First-principles data

1. Rb₂W₂O₇ (space group P2₁/c, no. 14): r²SCAN (remark: has imaginary modes) most imaginary phonon frequency -17 cm-1, highest phonon frequency 985 cm-1, highest longitudinal phonon frequency at gamma 921 cm-1
2. hexagonal Na3P (space group P63/mmc): r²SCAN (remark: has imaginary modes) most imaginary phonon frequency -26 cm-1, highest phonon frequency 275 cm-1, highest longitudinal phonon frequency at gamma 275 cm-1
3. AgSeO₃ (space group C2/m, no. 12): r2SCAN+rVV10 (remark: has imaginary modes) most imaginary phonon frequency -43 cm-1, highest phonon frequency 812 cm-1, highest longitudinal phonon frequency at gamma 808 cm-1
4. Bi3IrO7 (space group Cmcm): r²SCAN (remark: has imaginary modes) most imaginary phonon frequency -141 cm-1